r2SCAN+rVV10 run on Rb2ScInTe4 [I-42m] finished: ΔE(VB1–VB2) = 0.25 eV
r2SCAN+rVV10 run on vacancy-ordered double perovskite Rb2PtBr6 finished: ΔE(VB1–VB2) = 0.00 eV
r2SCAN run on K2Hg3F8 [C2/m] finished: ΔE(VB1–VB2) = 0.04 eV
r2SCAN run on CsAg7S4 [P4/n] finished: ΔE(VB1–VB2) = 0.00 eV
r2SCAN+rVV10 run on Cs4HClF2 [P2/m] finished: ΔE(VB1–VB2) = 2.38 eV
r2SCAN+rVV10 run on NH4CaBr3 [Pnma] finished: ΔE(VB1–VB2) = 0.00 eV
r2SCAN run on Na3BP2 [P21/c] finished: ΔE(VB1–VB2) = 0.06 eV
r2SCAN run on In2O(AsO4) [P-1] finished: ΔE(VB1–VB2) = 0.88 eV
r2SCAN+rVV10 run on CsAgHBr3 [C2/m] finished: ΔE(VB1–VB2) = 0.00 eV
r2SCAN run on Li3PtRh3O8 [R-3m] finished: ΔE(VB1–VB2) = 0.13 eV
r2SCAN+rVV10 run on Ba2Ag2SbAs [P-6m2] finished: ΔE(VB1–VB2) = 0.00 eV
r2SCAN+rVV10 run on Rb2Ag2HfSe4 [C222] finished: ΔE(VB1–VB2) = 0.20 eV
r2SCAN run on orthorhombic BaH2 finished: ΔE(VB1–VB2) = 0.00 eV
r2SCAN+rVV10 run on SrHgAl2Br8 [R-3] finished: ΔE(VB1–VB2) = 1.18 eV
r2SCAN+rVV10 run on (NH4)2PO3F [Pna21] finished: ΔE(VB1–VB2) = 0.00 eV
r2SCAN+rVV10 run on TlHg2InCl4 [P1] finished: ΔE(VB1–VB2) = 2.15 eV